DFT results

* Cd1 Mg3 S4 (space group P-43m): r2SCAN unit cell volume 186.6 Å³, number of formula units Z 1